First-principles data

With r2SCAN, we obtain for Mn2CoAl (space group F-43m) an isochoric heat capacity CV at T = 50 K of 10.8 J/(mol K), an isochoric heat capacity CV at T = 100 K of 43.6 J/(mol K), an isochoric heat capacity CV at T = 200 K of 77.6 J/(mol K), an isochoric heat capacity CV at T = 298 K of 88.8 J/(mol K), an isochoric heat capacity CV at T = 600 K of 96.8 J/(mol K) and an isochoric heat capacity CV at T = 1000 K of 98.8 J/(mol K). Calculations on C6H4Br2 (space group P21/c) with r2SCAN+rVV10 yield a vibrational entropy at 50 K of 37 J/(mol K), a vibrational entropy at 100 K of 76 J/(mol K), a vibrational entropy at 200 K of 133 J/(mol K), a vibrational entropy at 298 K of 180 J/(mol K), a vibrational entropy at 600 K of 296 J/(mol K) and a vibrational entropy at 1000 K of 410 J/(mol K). With r2SCAN, we obtain for bulk Ag9In4 a volume change relative to the constituent elements of -6.21 %, a formation energy of -70.3 kJ/mol and a ΔE vs. competing phases of -18 kJ/mol. Calculations on Sc3GaN2 (space group P63/mmc) (temperature: 300) with self-consistent phonons (a learned potential corrected by r2SCAN, on DFT's structure as the potential relaxed it when warm) yield a SCPH vibrational entropy S_vib at room temperature (r2SCAN-corrected potential) of 127.2 J/(mol K), a temperature above which the structure is dynamically stable by SCPH with a machine-learning potential corrected to r2SCAN of 0.0 K and a degree of anharmonicity σ at room temperature from SCPH with a machine-learned potential corrected to r2SCAN, neglecting zero-point vibrations of 0.17. Calculations on Nb6PtGa (space group I4/mmm) with r2SCAN yield a distance to the convex hull of 118 meV/atom, a cohesive energy of the solid of 6.16 eV atom⁻¹, a DOS(EF) of 0.85 per eV per atom, a band value of the electronic specific heat coefficient of 16.08 mJ/(mol K²), a density ρ of 9.89 g/cm3 and an E_form (SOC) of -0.271 eV atom⁻¹. Calculations on B19 TiAu martensite (under 10 GPa pressure) with PBEsol+DMFT yield a Sommerfeld coefficient γ of 11.770 mJ/(mol K²). With r2SCAN, we obtain for Sr4Ga3Al (space group Pmm2) a distance to the convex hull of 34 meV/atom, a cohesive energy of the solid of 2.82 eV atom⁻¹, a DOS(EF) of 0.80 per eV per atom, a band value of the electronic specific heat coefficient of 15.12 mJ/(mol K²) and a density ρ of 3.83 g/cm3. Calculations on Th6As2P3S (space group C2/m) with r2SCAN+rVV10 yield a distance to the convex hull of 6 meV/atom, a cohesive energy of the solid of 6.58 eV atom⁻¹, a DOS(EF) of 0.53 per eV per atom, a band value of the electronic specific heat coefficient of 15.1 mJ/(mol K²), a density ρ of 9.08 g/cm3 and an E_form (SOC) of -1.753 eV atom⁻¹. Calculations on Pd2Cu3 (space group I4/mmm) with r2SCAN, harmonic yield an upper-to-lower edge frequency ratio of the lowest phonon band gap (r2SCAN, 1 if no gap) of 1, a r2SCAN ZPE of 29.2 meV/atom and a harmonic vibrational entropy at 298 K from r2SCAN of 173.0 J/(mol K). Calculations on Pd2Au3 (space group Cmcm) with r2SCAN yield a distance to the convex hull of 12 meV/atom, a cohesive energy of the solid of 3.79 eV atom⁻¹, a DOS(EF) of 0.28 per eV per atom, a band value of the electronic specific heat coefficient of 3.25 mJ/(mol K²), a density ρ of 16.19 g/cm3 and an E_form (SOC) of -0.103 eV atom⁻¹. Calculations on CaEu2SbO6 (space group P21/c) with r2SCAN yield a distance to the convex hull of 0.0 meV/atom, a cohesive energy of the solid of 5.43 eV atom⁻¹, a DOS(EF) of 1.04 per eV per atom, a band value of the electronic specific heat coefficient of 24.6 mJ/(mol K²), a density ρ of 6.82 g/cm3 and an E_form (SOC) of -2.828 eV atom⁻¹. Calculations on MgCdGe2P4 (space group I-4) with r2SCAN yield an equilibrium volume at room temperature of 22.39 Å³/atom, a density at room temperature of 3.76 g/cm3, a static bulk modulus of 72 GPa, a bulk modulus at 0 K of 71 GPa, a bulk modulus at room temperature of 71 GPa and a Cp at room temperature of 176.0 J/(mol K). Calculations on strontium subnitride (Sr2N) (space group R-3m) with r2SCAN+rVV10 yield a vibrational entropy at 50 K of 11.7 J/(mol K), a vibrational entropy at 100 K of 34.8 J/(mol K), a vibrational entropy at 200 K of 72.9 J/(mol K), a vibrational entropy at 298 K of 99.3 J/(mol K), a vibrational entropy at 600 K of 149.4 J/(mol K) and a vibrational entropy at 1000 K of 187.2 J/(mol K). With r2SCAN, we obtain for Sr3In9Al2 (space group Immm) a distance to the convex hull of 57 meV/atom, a cohesive energy of the solid of 2.80 eV atom⁻¹, a DOS(EF) of 0.36 per eV per atom, a band value of the electronic specific heat coefficient of 12.0 mJ/(mol K²) and a density ρ of 5.91 g/cm3. Calculations on Zr5Sn3 (space group P63/mcm) with r2SCAN+rVV10, quasi-harmonic to first order, at constant pressure, with the electrons' part, if any yield a heat capacity at constant pressure at room temperature (r2SCAN) of 195.2 J/(mol K). Calculations on Pd2ZnAl6 (space group C2/m) with r2SCAN yield a distance to the convex hull of 100 meV/atom, a cohesive energy of the solid of 3.83 eV atom⁻¹, a DOS(EF) of 0.26 per eV per atom, a band value of the electronic specific heat coefficient of 5.58 mJ/(mol K²) and a density ρ of 5.41 g/cm3. Calculations on ordered Bi2Se1.5S1.5 (space group Pmc21) with r2SCAN+rVV10 yield an isochoric heat capacity CV at T = 50 K of 55.5 J/(mol K), an isochoric heat capacity CV at T = 100 K of 92.0 J/(mol K), an isochoric heat capacity CV at T = 200 K of 114.0 J/(mol K), an isochoric heat capacity CV at T = 298 K of 119.5 J/(mol K), an isochoric heat capacity CV at T = 600 K of 123.5 J/(mol K) and an isochoric heat capacity CV at T = 1000 K of 124.5 J/(mol K). Calculations on Sc5Ni2Si (space group I4/mcm) with r2SCAN yield a distance to the convex hull of 36 meV/atom, a cohesive energy of the solid of 4.74 eV atom⁻¹, a DOS(EF) of 0.94 per eV per atom, a band value of the electronic specific heat coefficient of 17.68 mJ/(mol K²) and a density ρ of 4.15 g/cm3. With r2SCAN, we obtain for Sc3O2S2 (space group C2/m) a distance to the convex hull of 64 meV/atom, a cohesive energy of the solid of 6.31 eV atom⁻¹, a DOS(EF) of 0.39 per eV per atom, a band value of the electronic specific heat coefficient of 6.44 mJ/(mol K²) and a density ρ of 3.45 g/cm3. Calculations on Mg3Pd2CuIn3 (space group P-62m) with r2SCAN yield a distance to the convex hull of 20 meV/atom, a cohesive energy of the solid of 3.11 eV atom⁻¹, a DOS(EF) of 0.33 per eV per atom, a band value of the electronic specific heat coefficient of 6.93 mJ/(mol K²) and a density ρ of 7.01 g/cm3. With r2SCAN, we obtain for TaFe2B2 (space group P21/m) a distance to the convex hull of 145 meV/atom, a cohesive energy of the solid of 6.29 eV atom⁻¹, a DOS(EF) of 0.47 per eV per atom, a band value of the electronic specific heat coefficient of 5.50 mJ/(mol K²), a density ρ of 10.52 g/cm3 and an E_form (SOC) of -0.354 eV atom⁻¹. Calculations on Ti5Sn3O (space group P63/mcm) with r2SCAN, harmonic, at constant volume yield a harmonic heat capacity CV at 298 K (r2SCAN) of 205.2 J/(mol K). With r2SCAN, we obtain for Zr2Rh2Al (space group Immm) a distance to the convex hull of 47 meV/atom, a cohesive energy of the solid of 6.02 eV atom⁻¹, a DOS(EF) of 0.77 per eV per atom, a band value of the electronic specific heat coefficient of 9.05 mJ/(mol K²) and a density ρ of 7.75 g/cm3. Calculations on SrCoSi (space group P4/nmm) with PBEsol+DMFT yield a Sommerfeld coefficient γ of 4.257 mJ/(mol K²).